First-principles data

* P213 CoSi(110) on F-43m ZnS(110): r²SCAN+rVV10 shortest nearest-neighbour distance across the interface 2.15 Å, interface dipole barrier 0.44 eV
* hexagonal TiB2(10-11) on top of trigonal MgAl2C2(0001): r²SCAN+rVV10 shortest nearest-neighbour distance across the interface 1.60 Å, interface dipole barrier 1.10 eV
* trigonal HfTe2(0001) on top of B3 BeTe(111)A, fit 3: r²SCAN+rVV10 shortest nearest-neighbour distance across the interface 2.59 Å, interface dipole barrier 0.0473 eV
* fcc Co(100) on top of rhombohedral NdAlO3(01-12): r²SCAN+rVV10 shortest nearest-neighbour distance across the interface 2.01 Å
* tetragonal Pb2ZrTiO6(100) [perovskite (110)] on top of cubic Si(100): r²SCAN+rVV10 shortest nearest-neighbour distance across the interface 1.66 Å
* skutterudite CoSb3(110) on top of monoclinic Ga4GeO8(001): r²SCAN+rVV10 shortest nearest-neighbour distance across the interface 1.97 Å
* Fm-3m Ag(111) on P63mc ZnS(0001)A [4H polytype]: r²SCAN+rVV10 shortest nearest-neighbour distance across the interface 2.45 Å, interface dipole barrier -0.488 eV
* tetragonal NbAs(001) on top of cubic Nb3Sn(100): r²SCAN+rVV10 shortest nearest-neighbour distance across the interface 2.69 Å, work function difference (NbAs minus Nb3Sn) 0.654 eV
* t-HfO2(101) on top of cubic C(110), fit 2: r²SCAN+rVV10 shortest nearest-neighbour distance across the interface 1.40 Å
* B2 PrHg(110) on top of cubic CdSe(110): r²SCAN+rVV10 shortest nearest-neighbour distance across the interface 2.75 Å, interface dipole barrier -1.04 eV
* hexagonal Hf(10-10) on top of trirutile-type Bi2MgO6(100): r²SCAN+rVV10 shortest nearest-neighbour distance across the interface 1.92 Å, interface dipole barrier -2.59 eV
* trigonal Ta2C(0001) on top of monoclinic La2SiO5(010): r²SCAN+rVV10 shortest nearest-neighbour distance across the interface 2.09 Å, interface dipole barrier 2.39 eV
* Pm-3m Ti3AlC(100) on Fm-3m NaBr(100): r²SCAN+rVV10 shortest nearest-neighbour distance across the interface 2.82 Å, interface dipole barrier 1.48 eV
* orthorhombic V2B3(010) on top of tetragonal LaCuOSe(100): r²SCAN+rVV10 shortest nearest-neighbour distance across the interface 2.13 Å, interface dipole barrier 1.60 eV
* cubic TaC(100) on top of rhombohedral NaScO2(10-14): r²SCAN+rVV10 shortest nearest-neighbour distance across the interface 2.22 Å, interface dipole barrier 2.12 eV
* bcc Cs(111) on top of corundum-type Cr2O3(0001): r²SCAN+rVV10 shortest nearest-neighbour distance across the interface 2.73 Å, interface dipole barrier -0.48 eV
* cubic YPd3(111) on top of palmierite-type Ba3P2O8(0001): r²SCAN+rVV10 shortest nearest-neighbour distance across the interface 2.38 Å, interface dipole barrier 2.79 eV
* Pm-3m LaZn(100) on I-4 ZnAl2Te4(100): r²SCAN+rVV10 shortest nearest-neighbour distance across the interface 3.00 Å, interface dipole barrier -1.80 eV
* P41212 SiO2(101) on I-42d CuBS2(103), fit 2: r²SCAN+rVV10 shortest nearest-neighbour distance across the interface 1.39 Å
* cubic ScPt3(100) on top of cubic CaS(100), fit 2: r²SCAN+rVV10 shortest nearest-neighbour distance across the interface 2.43 Å, interface dipole barrier 2.06 eV
* cubic CoAl(111) on top of orthorhombic CaH2(001): r²SCAN+rVV10 shortest nearest-neighbour distance across the interface 1.56 Å, interface dipole barrier 2.15 eV
* tetragonal Ta2Si(112) on top of cubic ZnTe(111)B, fit 2: r²SCAN+rVV10 shortest nearest-neighbour distance across the interface 2.47 Å
* α-Al(100) on top of tetragonal Cu2S(101): r²SCAN+rVV10 shortest nearest-neighbour distance across the interface 2.37 Å, interface dipole barrier -0.715 eV
* tetragonal MoO2(001) on top of tetragonal BAsO4(100): r²SCAN+rVV10 shortest nearest-neighbour distance across the interface 1.69 Å, interface dipole barrier -3.25 eV
* P21/c MoO2(10-1) on F-43m ZnTe(110): r²SCAN+rVV10 shortest nearest-neighbour distance across the interface 1.93 Å, interface dipole barrier -0.14 eV
* P63/mmc Mg(0001) on I41/a BaWO4(001): r²SCAN+rVV10 shortest nearest-neighbour distance across the interface 2.14 Å, interface dipole barrier 1.23 eV
* face-centered cubic Ag(111) on top of columbite-type CaNb2O6(010), fit 2: r²SCAN+rVV10 shortest nearest-neighbour distance across the interface 2.29 Å, interface dipole barrier -0.166 eV
* P-6m2 TaN(11-20) on Cmcm Ca3VN3(010): r²SCAN+rVV10 shortest nearest-neighbour distance across the interface 2.26 Å, interface dipole barrier 3.41 eV
* B2 PrHg(110) on top of trigonal GeO2(10-10): r²SCAN+rVV10 shortest nearest-neighbour distance across the interface 2.30 Å
* tetragonal TiAlN2(001) [rock salt (100)] on top of orthorhombic BiNbO4(010): r²SCAN+rVV10 shortest nearest-neighbour distance across the interface 1.71 Å, interface dipole barrier 0.593 eV
* sulvanite-type Cu3VSe4(100) on top of PbFCl-type NdSF(001): r²SCAN+rVV10 shortest nearest-neighbour distance across the interface 2.33 Å
* Pnma Nb2C(100) on I-4 BAsO4(100): r²SCAN+rVV10 shortest nearest-neighbour distance across the interface 1.95 Å, interface dipole barrier -2.87 eV